First-principles data

Within r²SCAN+SOC, electrons in MgCdS2 [R3m] is found to have a thermopower S with 1e+18 carriers/cm³ at room temperature of -301 μV/K, a thermopower S with 1e+19 carriers/cm³ at room temperature of -127 μV/K and a thermopower S with 1e+20 carriers/cm³ at room temperature of -34 μV/K.
Mobile holes (h⁺) in SrTa2O6 [P4/mmm] was studied in HSE06+SOC, where its thermopower S with 1e+18 carriers/cm³ at room temperature equals 705 μV/K, its thermopower S with 1e+19 carriers/cm³ at room temperature equals 507 μV/K, its thermopower S with 1e+20 carriers/cm³ at room temperature equals 310 μV/K and its thermopower S with 1e+21 carriers/cm³ at room temperature equals 128 μV/K.
Mobile holes (h⁺) in BaY2PdO5 [P4/mbm] was studied in HSE06+SOC, where its thermopower S with 1e+18 carriers/cm³ at room temperature equals 688 μV/K, its thermopower S with 1e+19 carriers/cm³ at room temperature equals 491 μV/K, its thermopower S with 1e+20 carriers/cm³ at room temperature equals 306 μV/K and its thermopower S with 1e+21 carriers/cm³ at room temperature equals 164 μV/K.
Holes in YScGe2O7 [C2] was studied in HSE06+SOC, where its thermopower S with 1e+18 carriers/cm³ at room temperature equals 645 μV/K, its thermopower S with 1e+19 carriers/cm³ at room temperature equals 447 μV/K, its thermopower S with 1e+20 carriers/cm³ at room temperature equals 254 μV/K and its thermopower S with 1e+21 carriers/cm³ at room temperature equals 102 μV/K.
Within r²SCAN+SOC, mobile holes (h⁺) in ZnGaAlTe3Se [P1] is found to have a thermopower S with 1e+18 carriers/cm³ at room temperature of 418 μV/K, a thermopower S with 1e+19 carriers/cm³ at room temperature of 232 μV/K, a thermopower S with 1e+20 carriers/cm³ at room temperature of 110 μV/K and a thermopower S with 1e+21 carriers/cm³ at room temperature of 48 μV/K.
Electrons in BiInSeS2 [P21/m] was studied in HSE06+SOC, where its thermopower S with 1e+18 carriers/cm³ at room temperature equals -395 μV/K, its thermopower S with 1e+19 carriers/cm³ at room temperature equals -208 μV/K, its thermopower S with 1e+20 carriers/cm³ at room temperature equals -80 μV/K and its thermopower S with 1e+21 carriers/cm³ at room temperature equals -9 μV/K.
Within HSE06+SOC, mobile holes (h⁺) in InS [P63/mmc] is found to have a thermopower S with 1e+18 carriers/cm³ at room temperature of 469 μV/K, a thermopower S with 1e+19 carriers/cm³ at room temperature of 274 μV/K and a thermopower S with 1e+20 carriers/cm³ at room temperature of 106 μV/K.
Conduction electrons in KNbF6 [P42/mcm] was studied in r²SCAN+SOC (remark: The electrons are so heavy that they may hop rather than move in bands, which the calculation assumes), where its thermopower S with 1e+18 carriers/cm³ at room temperature equals -852 μV/K, its thermopower S with 1e+19 carriers/cm³ at room temperature equals -653 μV/K, its thermopower S with 1e+20 carriers/cm³ at room temperature equals -455 μV/K and its thermopower S with 1e+21 carriers/cm³ at room temperature equals -254 μV/K.
Within r²SCAN+SOC, electrons in BaSO4 [Pnma] is found to have a thermopower S with 1e+18 carriers/cm³ at room temperature of -403 μV/K, a thermopower S with 1e+19 carriers/cm³ at room temperature of -212 μV/K, a thermopower S with 1e+20 carriers/cm³ at room temperature of -67 μV/K and a thermopower S with 1e+21 carriers/cm³ at room temperature of -49 μV/K.
Within r²SCAN+SOC, mobile holes (h⁺) in SrLa2Ta2N6 [I4/mmm] (remark: The undoped crystal's own electrons and holes change the coefficient by 10 μV/K or more up to 10¹⁹ per cm³ at 600 K and up to 10²⁰ at 900 K, and the second set's often at heavier doping and lower temperature too. Those values, of which some even have their sign reversed, hang on the gap, and on giving electrons and holes the same relaxation time. r2SCAN usually makes a gap too narrow. HSE06 gives these bands a gap of 0.84 eV) is found to have a thermopower S with 1e+18 carriers/cm³ at room temperature of 524 μV/K, a thermopower S with 1e+19 carriers/cm³ at room temperature of 331 μV/K, a thermopower S with 1e+20 carriers/cm³ at room temperature of 140 μV/K and a thermopower S with 1e+21 carriers/cm³ at room temperature of 39 μV/K.
Conduction electrons in Sr2ZnAsP [Cmc21] was studied in HSE06+SOC, where its thermopower S with 1e+18 carriers/cm³ at room temperature equals -317 μV/K, its thermopower S with 1e+19 carriers/cm³ at room temperature equals -166 μV/K, its thermopower S with 1e+20 carriers/cm³ at room temperature equals -76 μV/K and its thermopower S with 1e+21 carriers/cm³ at room temperature equals -35 μV/K.
Conduction electrons in Ba3Pt2ZrO9 [P63/mmc] was studied in r²SCAN+SOC (remark: The electrons are so heavy that they may hop rather than move in bands, which the calculation assumes), where its thermopower S with 1e+18 carriers/cm³ at room temperature equals -724 μV/K, its thermopower S with 1e+19 carriers/cm³ at room temperature equals -526 μV/K, its thermopower S with 1e+20 carriers/cm³ at room temperature equals -331 μV/K and its thermopower S with 1e+21 carriers/cm³ at room temperature equals -152 μV/K.
Holes in LiMgAs [F-43m] was studied in HSE06+SOC, where its thermopower S with 1e+18 carriers/cm³ at room temperature equals 513 μV/K, its thermopower S with 1e+19 carriers/cm³ at room temperature equals 318 μV/K, its thermopower S with 1e+20 carriers/cm³ at room temperature equals 149 μV/K and its thermopower S with 1e+21 carriers/cm³ at room temperature equals 54 μV/K.
Holes in Cd2SeS [I-42d] was studied in HSE06+SOC, where its thermopower S with 1e+18 carriers/cm³ at room temperature equals 517 μV/K, its thermopower S with 1e+19 carriers/cm³ at room temperature equals 323 μV/K, its thermopower S with 1e+20 carriers/cm³ at room temperature equals 152 μV/K and its thermopower S with 1e+21 carriers/cm³ at room temperature equals 58 μV/K.
Within r²SCAN+SOC, mobile holes (h⁺) in monoclinic HfO2 is found to have a thermopower S with 1e+18 carriers/cm³ at room temperature of 683 μV/K, a thermopower S with 1e+19 carriers/cm³ at room temperature of 485 μV/K, a thermopower S with 1e+20 carriers/cm³ at room temperature of 290 μV/K and a thermopower S with 1e+21 carriers/cm³ at room temperature of 107 μV/K.
Within r²SCAN+SOC, conduction electrons in antiperovskite Y3InC (remark: The undoped crystal's own electrons and holes change the coefficient by 10 μV/K or more up to 10²⁰ per cm³ at 300 K, up to 10²⁰ at 600 K and up to 10²¹ at 900 K, and the second set's often at heavier doping and lower temperature too. Those values hang on the overlap, and on giving electrons and holes the same relaxation time. r2SCAN can close a real gap. HSE06 gives these bands no gap) is found to have a thermopower S with 1e+18 carriers/cm³ at room temperature of -41 μV/K, a thermopower S with 1e+19 carriers/cm³ at room temperature of -44 μV/K, a thermopower S with 1e+20 carriers/cm³ at room temperature of -56 μV/K and a thermopower S with 1e+21 carriers/cm³ at room temperature of -36 μV/K.